crystal  space group  method  remark  result
AlGa<sub>2</sub>As<sub>2</sub>Sb  Cm  LDA  -  conventional cell volume (Z = 4) 577.1 Å³
Ba<sub>4</sub>Si<sub>3</sub>O<sub>10</sub>  I4/mmm  SevenNet-0 (machine-learned potential)  -  conventional cell volume (Z = 2) 427.4 Å³; volume per atom 12.57 Å³
CsPbF3  R3c  r2SCAN+rVV10  -  conventional cell volume (hexagonal axes, Z = 6) 643.2 Å³
LaRu4P12  Im-3  r2SCAN  -  conventional cell volume (Z = 2) 528.4 Å³
NbSnS<sub>2</sub>  P6<sub>3</sub>/mmc  r2SCAN  -  conventional cell volume 168.9 Å³; number of formula units Z 2
Nb<sub>3</sub>Si<sub>5</sub>As  C2  MS1  -  conventional cell volume (18 atoms) 265.5 Å³
Co<sub>2</sub>Y<sub>2</sub>Si  C2/c  r2SCAN  -  conventional cell volume (20 atoms) 354.8 Å³; volume per atom 17.74 Å³
PbSnGe<sub>2</sub>  Cm  PBEsol  -  conventional cell volume 238.4 Å³; number of atoms in the cell 8; volume per atom 29.80 Å³
4H-stannic sulfide  -  LDA  -  conventional cell volume (6 atoms) 128.8 Å³
bcc elemental rhodium  -  PBEsol  -  conventional cell volume (2 atoms) 27.81 Å³
CaZrSb  P4/nmm  PET-OMat-S (machine-learned potential)  -  conventional cell volume 161.7 Å³; number of atoms in the cell 6
Ni<sub>2</sub>IrGe<sub>4</sub>  R-3m  GAM  -  conventional cell volume (hexagonal axes, 21 atoms) 327.2 Å³
KTe<sub>4</sub>  R-3  r2SCAN+rVV10  -  conventional cell volume (hexagonal axes, Z = 6) 1186 Å³
Sb<sub>2</sub>Te<sub>3</sub> (diantimony tritelluride)  C2/c  PBE+D3(BJ)  -  conventional cell volume (Z = 4) 595.1 Å³
NiMnSb<sub>2</sub>  P-3m1  r2SCAN  not the ground state  conventional cell volume 77.81 Å³; number of atoms in the cell 4
LaZn2Al2  I4/mmm  r2SCAN  -  conventional cell volume 197.6 Å³; number of formula units Z 2
Cd<sub>2</sub>SSe  P-6m2  PBEsol+D3  -  conventional cell volume 83.13 Å³; number of formula units Z 1; volume per atom 20.78 Å³
IrNbMg<sub>2</sub>  F-43m  PBEsol  -  conventional cell volume (16 atoms) 258.4 Å³; volume per atom 16.15 Å³
In<sub>3</sub>PAs<sub>2</sub>  Cm  PBEsol  -  conventional cell volume 327.2 Å³; number of formula units Z 2; volume per atom 27.27 Å³
InS (indium(II) sulfide)  R3m  HSE06+D3  -  conventional cell volume (hexagonal axes) 304.4 Å³; number of formula units Z 6
Cd<sub>2</sub>V<sub>2</sub>O<sub>7</sub> (cadmium pyrovanadate)  C2/m  PET-MAD-S 1.6 (machine-learned potential)  -  conventional cell volume (22 atoms) 309.1 Å³
In<sub>4</sub>Rh<sub>2</sub>CaBa  Amm2  r2SCAN  -  conventional cell volume 385.1 Å³; number of atoms in the cell 16
GaCo<sub>5</sub>Mg<sub>2</sub>B<sub>2</sub>  P4/mbm  r2SCAN  -  conventional cell volume (Z = 2) 210.8 Å³; volume per atom 10.54 Å³
matlockite-type BaFCl  -  PET-OMat-S (machine-learned potential)  -  conventional cell volume (6 atoms) 145.9 Å³; volume per atom 24.32 Å³
Sn<sub>2</sub>IrCoMg<sub>2</sub>  P-4m2  PBEsol  -  conventional cell volume 111.2 Å³; number of atoms in the cell 6
KCsS<sub>3</sub>  Cmc2<sub>1</sub>  r2SCAN+rVV10  -  conventional cell volume (20 atoms) 595.8 Å³; volume per atom 29.79 Å³
GaCu<sub>4</sub>Sc  Cmmm  LDA  -  conventional cell volume (Z = 2) 161.5 Å³
B4 magnesium selenide  -  LAK  -  conventional cell volume (Z = 2) 106.2 Å³
NiMgO<sub>3</sub>  R-3  r2SCAN+rVV10  -  conventional cell volume (hexagonal axes) 276.4 Å³; number of formula units Z 6; volume per atom 9.212 Å³
Y<sub>2</sub>SbTe  P4/mmm  PBEsol  -  conventional cell volume (Z = 1) 113.4 Å³
ZnCdO<sub>2</sub>  P3m1  PBEsol  -  conventional cell volume 167.5 Å³; number of atoms in the cell 12
Li2HPS4  P1  HSE06  -  conventional cell volume 152.9 Å³; number of atoms in the cell 8